* triclinic SnCdAgCuSSe3 in P1: PET-OMAD-S (machine-learned potential) cell volume V (Z = 1) 196.8 Å³
* cubic SnTe: PBEsol cell volume V (Z = 4) 248.8 Å³
* tetragonal MnCu2Ba2O2Se2 in I4/mmm: PBEsol cell volume V 321.9 Å³, number of formula units Z 2, volume per atom 17.88 Å³
* monoclinic FePtPdNi intermetallic in P2/m: MACE-MPA-0 (machine-learned potential) cell volume V (4 atoms) 55.49 Å³, volume per atom 13.87 Å³
* CaFe2O4 in Fd-3m: r2SCAN+U cell volume V 683.2 Å³, number of formula units Z 8
* rosiaite-type MnSb2O6: PBEsol cell volume V 108.7 Å³, number of atoms in the cell 9
* hexagonal molybdenum oxide MoO3 in P63: r2SCAN+U cell volume V (Z = 2) 97.60 Å³
* monoclinic yttrium zinc molybdenum oxide YZn2MoO6 in Pc: r2SCAN cell volume V (Z = 8) 967.2 Å³
* pyrite-type OsTe2: r2SCAN cell volume V 267.2 Å³, number of atoms in the cell 12
* rhombohedral ordered Mg0.5Cd0.25Zn0.25O in R-3m: PBEsol cell volume V (hexagonal axes) 248.3 Å³, number of atoms in the cell 24, volume per atom 10.35 Å³
* cubic ruthenium zinc nickel phosphide Ru4Zn3NiP4 in P-43m: HSEsol cell volume V 161.5 Å³, number of atoms in the cell 12
* B1 MgO: PET-OMat-S+D3(BJ) (machine-learned potential) cell volume V (Z = 4) 74.69 Å³
* C16H8F4N2S2 in P21/c: r2SCAN+rVV10 cell volume V 707.8 Å³, number of formula units Z 2
* CuAu-ordered Ga0.5Al0.5N: PW91 cell volume V 45.51 Å³, number of atoms in the cell 4
* hexagonal lithium aluminum boride LiAl2B6 in P6/mmm: PBE cell volume V 77.94 Å³, number of formula units Z 1
* orthorhombic ordered Hf0.5Ti0.5O2 in Pmn21: CHGNet 0.3.0 (machine-learned potential) cell volume V (12 atoms) 215.4 Å³